First-principles data

crystal	symmetry	case	functional	result
Pt3PdTi2	Cmmm	-	r2SCAN	net magnetization 0.21 Bohr magnetons per atom
Ca4MgS5	Immm	electrons	r2SCAN + spin-orbit coupling	Seebeck coefficient at 900 K and a carrier concentration of 1e+18 cm⁻³ -650 μV/K; Seebeck coefficient at 900 K and a carrier concentration of 1e+19 cm⁻³ -452 μV/K; Seebeck coefficient at 900 K and a carrier concentration of 1e+20 cm⁻³ -259 μV/K; Seebeck coefficient at 900 K and a carrier concentration of 1e+21 cm⁻³ -94 μV/K